DFT results

- TiWRuC (P-6m2): PET-OMAD-S (machine-learned potential) conventional cell volume (Z = 2) 99.42 Å³, volume per atom 12.43 Å³
- TaNbC2 (R-3m): r²SCAN volume of the conventional unit cell (hexagonal axes) 134.2 Å³, number of formula units Z 3
- NaFeSiBO6 (No. 4): r²SCAN unit cell volume (40 atoms) 382.8 Å³
- MnCrTi2 (No. 225): MACE-MPA-0 (machine-learned potential) cell volume V (Z = 4) 214.9 Å³
- HfMoO5 (No. 62): r2SCAN+rVV10 cell volume V 528.4 Å³, number of atoms in the cell 28
- LaP2O4I (No. 123): r²SCAN cell volume V (Z = 1) 126.7 Å³, volume per atom 15.84 Å³
- CaLaPrZn (No. 139): MACE-MPA-0 (machine-learned potential) unit-cell volume 529.4 Å³, number of atoms in the cell 16
- ZrPtAl (No. 189): PET-OMAD-S (machine-learned potential) volume of the conventional unit cell 157.0 Å³, number of atoms in the cell 9
- wolframite InTaO4 (P2/c): r²SCAN volume of the conventional unit cell (Z = 2) 145.3 Å³
- Ba2Pt2In (No. 71): r²SCAN unit cell volume 277.6 Å³, number of atoms in the cell 10
- VSTe (No. 164): LDA (remark: doubtful) volume of the conventional unit cell (6 atoms) 119.1 Å³, volume per atom 19.85 Å³
- GeTi4C4Sn (No. 82): MACE-MPA-0 (machine-learned potential) unit cell volume 306.6 Å³, number of formula units Z 2
- Hf3ZrN4 (No. 187): optB88-vdW cell volume (8 atoms) 94.29 Å³
- NaRhBi (P4/nmm): r²SCAN unit cell volume 138.4 Å³, number of atoms in the cell 6
- Bi2Se3 (No. 11): r2SCAN+rVV10 unit cell volume 305.6 Å³, number of atoms in the cell 10
- KAgZn3SO3 (Cm): PBEsol conventional cell volume (18 atoms) 284.5 Å³, volume per atom 15.81 Å³